TlFeO(OH)3 (P1) by r2SCAN+U+rVV10 → magnetic moment 0.00 μB/formula unit
NdDyBiO4I (P4mm) by HSE06 hybrid DFT (remark: 4f moments left out) → magnetic moment 0.00 μB/formula unit
KNaNpCl6 (P-31c) by r2SCAN+U → magnetic moment 3.00 μB/formula unit
MgMn2P2 (P-3m1) by HSE06+D3 → magnetic moment 0.00 μB/formula unit
Co3Ni3Cu (Pmma) by r2SCAN meta-GGA (remark: the magnetic order is undecided) → magnetic moment 7.79 μB/formula unit
RbFeGaF6 (P312) by r2SCAN meta-GGA (remark: another spin order may be lower) → magnetic moment 4.00 μB/formula unit
rorisite (CaClF) (P4/nmm) by r2SCAN+rVV10 → magnetic moment 0.00 μB/formula unit
CrPt5 (P4/mmm) by optB88-vdW (remark: another spin order may be lower) → magnetic moment 0.74 μB/formula unit